DFT results

MgHf2Co2Ir2Al (P-4m2) by r2SCAN => sizes of spin moments (with spin-orbit coupling, Co) 1.29 μB
Br6 Fr1 Mo1 (C2/c) by r2SCAN+U+rVV10 => sizes of spin moments (with spin-orbit coupling, Mo) 1.10 μB, net spin moment (with spin-orbit coupling) 1.02 μB per formula unit
TiTa2Mo (P4/mmm) by r2SCAN => sizes of spin moments (with spin-orbit coupling, Ti) 0.52 μB
Fe7 Pt6 (R-3m) by r2SCAN => sizes of spin moments (with spin-orbit coupling, Pt) 0.33 μB, net spin moment (with spin-orbit coupling) 22.23 μB per formula unit
Co1 Ir1 Ni1 Ta1 (Pmmm) by r2SCAN => sizes of spin moments (with spin-orbit coupling, Ta) 0.17 μB, sizes of spin moments (with spin-orbit coupling, Co) 1.03 μB, sizes of spin moments (with spin-orbit coupling, Ni) 0.15 μB, net spin moment (with spin-orbit coupling) 0.88 μB per formula unit
MnWO4 (P21/c) by r2SCAN+U => sizes of spin moments (with spin-orbit coupling, Mn) 4.15 μB
Ni6 Pt3 Rh1 (P21/m) by r2SCAN => sizes of spin moments (with spin-orbit coupling, Ni) 0.91 μB, sizes of spin moments (with spin-orbit coupling, Rh) 1.00 μB, sizes of spin moments (with spin-orbit coupling, Pt) 0.39 μB, net spin moment (with spin-orbit coupling) 7.17 μB per formula unit
Mn2 S6 Ta9 (P-62m) by r2SCAN => sizes of spin moments (with spin-orbit coupling, Mn) 0.81 μB
K2 Pu2 Se6 U1 (C2/m) by r2SCAN+rVV10 => sizes of spin moments (with spin-orbit coupling, U) 1.89 μB, sizes of spin moments (with spin-orbit coupling, Pu) 4.62 μB, net spin moment (with spin-orbit coupling) 11.58 μB per formula unit
Cl8 Cu1 Mn2 Pb1 (Cmmm) by r2SCAN+U+rVV10 => sizes of spin moments (with spin-orbit coupling, Cu) 0.55 μB, sizes of spin moments (with spin-orbit coupling, Mn) 4.44 μB
La2 Li1 S6 U1 (P21/c) by r2SCAN => sizes of spin moments (with spin-orbit coupling, U) 1.06 μB
F12 Os1 Tl6 (P-1) by r2SCAN => sizes of spin moments (with spin-orbit coupling, Os) 0.95 μB, net spin moment (with spin-orbit coupling) 1.92 μB per formula unit
K3Ni2SbO6 (C2/m) by r2SCAN+U => sizes of spin moments (with spin-orbit coupling, Ni) 1.70 μB
Br2 I4 K2 Nb1 (C2/m) by r2SCAN+rVV10 => sizes of spin moments (with spin-orbit coupling, Nb) 0.67 μB
K2NaPbF6 (P21/c) by r2SCAN => sizes of spin moments (with spin-orbit coupling, Pb) 0.17 μB
Cu1 K1 S4 U1 (P-1) by r2SCAN => sizes of spin moments (with spin-orbit coupling, U) 1.09 μB
Fe6 Hf1 Si6 (P6/mmm) by r2SCAN => sizes of spin moments (with spin-orbit coupling, Fe) 2.26 μB
Hf3 Mn1 Se8 (R-3m) by r2SCAN+rVV10 => sizes of spin moments (with spin-orbit coupling, Mn) 3.43 μB, net spin moment (with spin-orbit coupling) 3.16 μB per formula unit
K2 La1 O6 Pu1 (Fm-3m) by r2SCAN+U => sizes of spin moments (with spin-orbit coupling, Pu) 1.15 μB
Cl1 H2 Np1 O2 (P21/m) by r2SCAN => sizes of spin moments (with spin-orbit coupling, Np) 3.35 μB
K4 Mn1 S12 U3 (Im-3m) by r2SCAN+rVV10 => sizes of spin moments (with spin-orbit coupling, Mn) 4.25 μB, sizes of spin moments (with spin-orbit coupling, U) 0.17 μB, net spin moment (with spin-orbit coupling) 4.96 μB per formula unit
Gd3BiO4Br4 (Amm2) by r2SCAN+rVV10 => sizes of spin moments (with spin-orbit coupling, Gd) 6.82 μB
Fe3 Mn1 W2 (R-3m) by r2SCAN => sizes of spin moments (with spin-orbit coupling, Mn) 2.71 μB, sizes of spin moments (with spin-orbit coupling, Fe) 2.39 μB
Br6 Hg1 Np1 Pb1 (P-31c) by r2SCAN+rVV10 => sizes of spin moments (with spin-orbit coupling, Np) 2.88 μB